DFT results

MgSb2Te4 [C2/m] by r²SCAN+rVV10 → second-order elastic constant C11 56.0 GPa, second-order elastic constant C12 20.4 GPa, second-order elastic constant C13 23.5 GPa, second-order elastic constant C22 77.0 GPa, second-order elastic constant C23 27.8 GPa, second-order elastic constant C33 52.4 GPa
Y6Ag5Au(001) surface [No. 65], top layer Ag2Au, then 3 Y by DFT (r2SCAN) → WF 4.1 eV